First-principles data

| formula | space group | system | method | remark | result |
|---|---|---|---|---|---|
| tetragonal Ta5NbSi2 | P-4m2, no. 115 | - | DFT (PBEsol) | - | density of states within about 0.4 eV of the Fermi energy 0.944 states/eV per atom; maximum zone-centre vibrational frequency of the computational cell 268.2 cm^-1 |
| monoclinic NaLiScF5 | C2/c, no. 15 | - | DFT (r2SCAN) | - | average net Bader charge per Na atom 0.92 e; average net Bader charge per Li atom 0.91 e; average net Bader charge per Sc atom 2.25 e; average net Bader charge per F atom -0.82 e |
| double perovskite Ba2YSbO6 | Fm-3m | Y vacancy | r2SCAN with HSE06 band edges | - | charge-state transition level (+3/+2) under the CBM 5.14 eV; charge-state transition level (+2/+1) under the CBM 4.71 eV; charge-state transition level (−2/−3) referenced to the VBM 1.26 eV |
| monoclinic Ba2Ir3O10 | C2/m, no. 12 | - | DFT (r2SCAN) | - | shear modulus G 64.6 GPa; Young's modulus E 166 GPa; lateral contraction ratio ν 0.29; calculated density 8.59 g/cc; bulk modulus under hydrostatic loading 129 GPa; universal elastic anisotropy index 0.25 |
| orthorhombic TbPd2Ge | Pnma, no. 62 | - | DFT (r2SCAN) | - | ρλ product along the least favorable axis 50.5 ×10⁻¹⁶ Ω m² |
| orthorhombic NH4CH2NS2 | Pca2_1, no. 29 | - | r2SCAN+rVV10 | - | pressure coefficient of the band gap dE_g/dP -80.2 meV/GPa; theoretical band gap volume deformation potential 1.27 eV; theoretical change in the smallest direct energy gap per unit volumetric strain 1.32 eV; bulk modulus under hydrostatic loading 15.9 GPa |
| triclinic C8H7BrSe2 | P-1, no. 2 | - | r2SCAN+D3(BJ) | - | formation enthalpy 0.0 eV atom⁻¹ |
| Cr3RuAl4 | P4/mmm | - | DFT (PBEsol) | - | magnetic moment 1.0 Bohr magnetons per atom |
| MgTe2 | Pnnm | - | HSEsol, of the electrons alone, at long wavelengths | - | birefringence 0.503; refraction index 2.871 |
| tetragonal Rb2LiAsI6 | I4, no. 79 | - | r2SCAN+rVV10 | - | nearest-neighbour bond length d(Li–I) 2.74 Å; nearest-neighbour bond length d(As–I) 2.76 Å; nearest-neighbour bond length d(Rb–I) 3.73 Å |
| rhombohedral W2GaC | R3m, no. 160 | -1.2% equibiaxial strain in (0001) | DFT (PBEsol) | without LO-TO splitting | top zone-centre optical mode 713 cm^-1 |
| TiTaRe2 | Fm-3m | (111) surface | DFT (r2SCAN) | - | γ_surf 3.6 J m⁻² |
| orthorhombic Tb3CrSe6 | Pnnm, no. 58 | - | r2SCAN shifted to the HSE06 gap | - | a-axis refractive index at 589 nm 3.35; refractive index along the b axis at 589 nm 3.46; real part of the refractive index for E ∥ c at 589 nm 3.58 |
| trigonal FeGaIrO6 | P-31c, no. 163 | temp. 300 K | r2SCAN+U | - | 3rd-order/2nd-order force ratio in percent for thermal displacements with classical statistics 14; percent 4-phonon contribution to τ⁻¹ of heat-carrying phonons 4; percentage contribution of tunneling to thermal conductivity 5 |
| sillenite Bi12TiO20 | - | point defect Ti_Bi | r2SCAN with HSE06 band edges | further charges may be stable | charge-state transition level (+1/0) referenced to the VBM 2.93 eV; charge-state transition level (+1/0) under the CBM 0.60 eV |
| hexagonal LiBeAs | P6_3mc, no. 186 | - | r2SCAN+D4 | - | formation enthalpy -0.6 eV atom⁻¹ |